DFT results

tetragonal RhCuAl2 [P4/mmm] by BEEF-vdW => unit cell volume (Z = 1) 54.30 Å³
triclinic Sr3H2(BH4)2F2 [P-1] by r²SCANh => volume of the conventional unit cell 743.9 Å³, number of formula units Z 4, volume per atom 10.94 Å³
HfZrTiN3 [P3m1] by DFT-PBEsol => cell volume 65.07 Å³, number of formula units Z 1
trigonal Hf3O [P312] by MACE-MPA-0 (machine-learned potential) => cell volume V 414.1 Å³, number of atoms in the cell 24
orthorhombic BaCaNi2Ru2Ge4 [C222] by BEEF-vdW => volume of the conventional unit cell (20 atoms) 387.6 Å³
orthorhombic RePt5 [Cmmm] by DFT-r2SCAN => unit cell volume (Z = 2) 181.6 Å³
BaMgC2N4 [R-3m] by DFT-PBEsol => cell volume (hexagonal axes, Z = 3) 360.8 Å³
high-pressure clinoenstatite (MgSiO3) [C2/c] by DFT-HSE06 => unit-cell volume (Z = 8) 407.6 Å³